Calculated properties

| compound | symmetry | theory | remark | result |
|---|---|---|---|---|
| tetragonal TiWCu2 | P4mm, tetragonal | GGA-PBE | - | unit-cell volume 57.10 Å³; number of formula units Z 1; volume per atom 14.27 Å³ |
| cubic PI4Br | P-43m, cubic | rev-vdW-DF2 | - | volume of the unit cell 265.2 Å³; number of formula units Z 1 |
| monoclinic TiRh2 | C2/m, monoclinic | HSE06 hybrid DFT | - | cell volume V (12 atoms) 169.0 Å³ |
| orthorhombic CsPbBr3 | - | GGA-PBEsol | - | unit cell volume (Z = 4) 734.4 Å³ |
| hexagonal ScMnPb | P63/mmc, hexagonal | MACE-MPA-0 (machine-learned potential) | - | unit cell volume (6 atoms) 124.9 Å³ |
| monoclinic Bi2FeTe5 | C2/m, monoclinic | r²SCAN+rVV10 | - | unit cell volume (Z = 12) 3137 Å³ |
| MgZnSe2 | I-42d | DFT-LDA | - | unit cell volume 373.8 Å³; number of formula units Z 4 |
| orthorhombic BaSiO3 | - | r2SCAN meta-GGA | - | unit cell volume 321.8 Å³; number of atoms in the cell 20; volume per atom 16.09 Å³ |
| α-MnMoO4-type CrVO4 | C2/m | GGA-PBEsol | - | volume of the conventional unit cell 552.4 Å³; number of atoms in the cell 48; volume per atom 11.51 Å³ |
| CdSc3N | Pm-3m | optB88-vdW | - | cell volume (Z = 1) 88.57 Å³; volume per atom 17.71 Å³ |
| Ba2GaBiO | P21/m | r²SCAN+rVV10 | - | volume of the unit cell (Z = 2) 308.2 Å³; volume per atom 30.82 Å³ |
| monoclinic VFe2Pd2Pt4 | Cm, monoclinic | r2SCAN meta-GGA | doubtful | unit-cell volume 258.6 Å³; number of atoms in the cell 18; volume per atom 14.36 Å³ |